DFT results

Formula & Space group & Functional & Result \\
\hline
Ba$_2$H$_2$O & Ibam & HSEsol & unit cell volume (Z = 4) 474.2 Å³; volume per atom 23.71 Å³ \\
Y2(C2O4)3 & C2/m & HSE06 hybrid DFT & unit cell volume (Z = 2) 732.0 Å³ \\
Bi$_2$Ge$_2$Se$_3$Te$_2$ & P$\bar{3}$m1 & r2SCAN+D4 & unit-cell volume 264.4 Å³; number of formula units Z 1 \\
Al$_2$SnTe$_4$ & C2 & r2SCAN meta-GGA & cell volume V (14 atoms) 490.6 Å³ \\